Computed values

crystal & symmetry & system & method & remark & result \\
\hline
Li2Mg2S3O12 & Pbcn, #60 & oxygen monovacancy (V(O)), Wyckoff 8d, x = 0.18, y = 0.17, z = 0.74 & DD-RSH-CAM & further charges may be stable & (2+/0) CTL above the VBM 3.91 eV; (2+/0) CTL below the CBM 7.14 eV \\
Ti-Ni-Cu compound Ti4NiCu & P4/mmm, #123 & - & EAM (force field) & doubtful: it relaxed to a cell whose proportions differ from the given one's by over 8%; without LO-TO splitting & highest optical phonon frequency at Γ 275 cm-1 \\